Calculated properties

D03 Ta<sub>3</sub>W; PET-MAD, by thermodynamic integration; m.p. (universal ML force field) 2463 K; latent heat of fusion (universal MLIP) 148.0 kJ/mol; volume change on melting (universal potential) 4.4 %
B2 VTc; PET-OMat, by thermodynamic integration; m.p. (universal ML force field) 2154 K; latent heat of fusion (universal MLIP) 85.6 kJ/mol; volume change on melting (universal potential) 6.3 %